Simulation summary

Within r2SCAN with HSE06 band edges, O-site Cl (Cl_O) in Lu6WO12 in No. 148 (Wyckoff site 18f, x = 0.03, y = 0.18, z = 0.89, optimal growth conditions for forming this defect) (remark: further charges may be stable) is found to have a formation energy in the 0 charge state with the Fermi level at the valence band maximum of 2.43 eV.

Within r2SCAN, FeCu2Au in No. 166 is found to have an average volume per atom of 13.6 Å³ per atom.

Within SCAN, In3PBi2 in P3m1 is found to have a computed E_g of 0.00 eV.

Within r2SCAN, AgZnGaS3 in No. 8 is found to have a linear pressure coefficient of E_g of 52.2 meV/GPa, a computed hydrostatic deformation potential of the gap (dE_g/dlnV) of -3.71 eV, a computed hydrostatic deformation potential of the lowest direct gap (dE/d ln V) of -3.71 eV and a bulk modulus of elasticity of 71.2 GPa.

Within r2SCAN with HSE06 band edges, O-site F (F_O) in ordered Hf0.875Zr0.125O2 in No. 1 (Wyckoff site 1a, (x, y, z) = (0.19, 0.55, 0.4), atomic chemical potentials minimizing the defect formation energy) is found to have a formation energy in the +1 charge state with the Fermi level at the valence band maximum of -4.28 eV and a formation energy in the -1 charge state with the Fermi level at the valence band maximum of 6.58 eV.

Within r2SCAN+rVV10, C12H23NO6 in No. 1 is found to have a density of states effective mass for electrons of 17 m_e, an effective density of states in the conduction band at 300 K of 1.8e+21 cm^-3, an energy separation between the two lowest conduction bands of 0.49 eV, an effective hole mass of 8.3 m_e, a hole density-of-states effective mass of 8.6 m_e and a valence-band effective DOS at 300 K of 6.3e+20 cm^-3.

Zn2SeS in P3m1 was studied in r2SCAN, where its phonon free energy F_ph(50 K) equals 33 meV atom⁻¹, its phonon free energy F_ph(100 K) equals 29 meV atom⁻¹, its phonon free energy F_ph(200 K) equals 11 meV atom⁻¹, its phonon free energy F_ph(298 K) equals -18 meV atom⁻¹, its phonon free energy F_ph(600 K) equals -149 meV atom⁻¹ and its phonon free energy F_ph(1000 K) equals -383 meV atom⁻¹.

Sc2FeZn4Ge2 in I4/mmm was studied in LDA, where its total magnetic moment per atom equals 0.18 μB per atom.

Within r2SCAN with HSE06 band edges, Ga on Zn's site in Zn2GaPN4 in I-4 (site 2a at 0 0 0) is found to have a trap level E_t − E_v (+1/0) of 3.84 eV and a trap depth E_c − E_t (+1/0) of 0.04 eV.

La2PtGe3 in Fmmm was studied in r2SCAN, where its optical dielectric constant (real part, 633 nm) equals 3.2 and its imaginary permittivity ε″ at 633 nm equals 16.

Within r2SCAN, ScHfB4 in No. 191 is found to have a resistivity temperature coefficient α at 300 K of 0.54 % per K, an electrical resistivity at 77 K of 0.35 uOhm cm, a ρ_wire (8 nm, 300 K, best of three axes) of 19 uOhm cm, a current-weighted average electron MFP ⟨ℓ⟩ at 300 K of 18 nm, a Drude relaxation time at 300 K of 22 fs and an electronic thermal conductivity LσT at 300 K (Wiedemann–Franz) of 98 W/mK.

a-(Ta2O5)0.59(La2O3)0.41 was studied in r2SCAN+rVV10 (remark: a learned potential made the glass; this method failed its lab check; its conductivities tend to be low), where its AF thermal conductivity at 300 K equals 0.677 W/mK and its α(300 K) equals 0.307 mm²/s.

Within HSE06 + spin-orbit coupling, CdS0.25Se0.75/MgS0.25Te0.75 on CdSe(110) is found to have a conduction band step from the first layer to the second layer of 1.55 eV, a valence band step from the second layer to the first layer of -0.214 eV, a computed band gap of the first layer of 1.45 eV and a computed band gap of the second layer of 2.78 eV.

Within r2SCAN, LaSc5Ag4 in No. 123 is found to have a L* (CIELAB colour) of 77, a colour parameter a* of 2, a colour coordinate b* of 7 and a CIELAB chroma C* of 8.

SrMgCr2O8 in No. 164 was studied in r2SCAN, where its chromium 3d occupation number per atom equals 3.9, its occupied Cr 3d band center relative to the valence band maximum equals -3.86 eV, its oxygen 2p occupation number per atom equals 4.8 and its occupied O 2p band center relative to the valence band maximum equals -2.27 eV.

(NH4)2VO(P2O7) in No. 100 was studied in r2SCAN+U+rVV10, where its linear pressure coefficient of E_g equals 8.9 meV/GPa, its computed hydrostatic deformation potential of the gap (dE_g/dlnV) equals -0.39 eV, its computed hydrostatic deformation potential of the lowest direct gap (dE/d ln V) equals -0.39 eV, its logarithmic volume derivative of the magnetic moment equals 0.07 and its bulk modulus of elasticity equals 43.4 GPa.

A neutral O vacancy (2-fold site) in RbIO2F2 in Pca21 (24-atom cell) was studied in HSE06, where its average nearest-neighbor outward relaxation at the defect site equals -0.184 Å and its maximum atomic displacement in the host lattice equals 0.471 Å.

alpha-sodium aluminum fluoride was studied in PBEsol, where its enthalpy of formation equals -3.13 eV per atom. Experiment gives it a formation enthalpy of -3301.2 kJ/mol.

Within HSE06, Zr4CoPd in No. 123 is found to have a total magnetic moment per atom of 0.28 μB per atom.

Within r2SCAN with HSE06 band edges, Si-site P (P_Si) in Ag2BeSiS4 in No. 82 (Δμ at the growth limit of lowest defect ΔH_f) (remark: further charges may be stable) is found to have a formation energy in the +1 charge state with the Fermi level at the valence band maximum of -0.47 eV, a formation energy in the 0 charge state with the Fermi level at the valence band maximum of 1.77 eV, a formation energy in the -1 charge state with the Fermi level at the valence band maximum of 3.85 eV, a formation energy in the -2 charge state with the Fermi level at the valence band maximum of 7.00 eV and a formation energy in the -3 charge state with the Fermi level at the valence band maximum of 10.27 eV.

NbReSi in Ima2 was studied in r2SCAN, where its optical dielectric constant (real part, 633 nm) equals 19 and its imaginary permittivity ε″ at 633 nm equals 29.

FeCoPtMn5 in No. 25 (in the FeCoPtNi5 lattice) was studied in PBEsol (remark: doubtful), where its DOS near E_F (about ±0.2 eV) equals 1.060 states/eV per atom, its spin polarization near the Fermi level equals 20.15 % and its largest atomic spin magnetic moment equals 2.041 μ_B.

Ag4Ni in No. 12 was studied in HSE06 (remark: doubtful), where its total magnetic moment per atom equals 0.20 μB per atom.

Within r2SCAN + spin-orbit coupling, Hf3FeRu2 in No. 123 is found to have a MAE/V of -0.28 MJ/m³.

Within TPSS, RuNiCu in Imm2 (+2.4% uniaxial strain along [010]) is found to have a DOS near E_F (about ±0.2 eV) of 1.523 states/eV per atom and a mean Fermi speed of 2.053 10⁵ m/s.

Ba4Cu3ScO9 in No. 223 was studied in r2SCAN, where its barium electric field gradient (V_zz) equals -11.6 ×10²¹ V/m², its EFG asymmetry parameter η at the Ba site equals 0.00, its magnitude of the Ba quadrupole coupling constant equals 66.2 MHz, its highest-frequency Ba NQR line equals 33.1 MHz, its copper electric field gradient (V_zz) equals 4.75 ×10²¹ V/m² and its EFG asymmetry parameter η at the Cu site equals 0.28.

Na3V(BO3)(PO4) in No. 11 was studied in r2SCAN+U, where its μ_0M_s equals 0.15 T.

Hg2Zn3S4Se in I-4m2 was studied in PBEsol, where its κ_L perpendicular to c at 300 K equals 1.454 W/mK.

ordered Ba0.75Sr0.25F2 in No. 139 was studied in r2SCAN, where its phonon cutoff frequency equals 351 1/cm, its highest LO phonon frequency at Γ equals 351 1/cm, its mean vibrational frequency equals 189 1/cm, its θ_D (from mean phonon frequency) equals 362 K, its largest gap in the vibrational density of states (VDOS) equals 28 1/cm and its phonon zero-point energy E_ZP equals 35.1 meV atom⁻¹.

NpRu2Zn in No. 123 was studied in r2SCAN, where its bulk modulus B equals 174 GPa.

Within r2SCAN, Sr2MgAu4Si3 in P-4m2 is found to have a bulk modulus B of 87 GPa.

Na5TeO6 in No. 12 was studied in HSE06, where its computed min. direct gap equals 0.49 eV.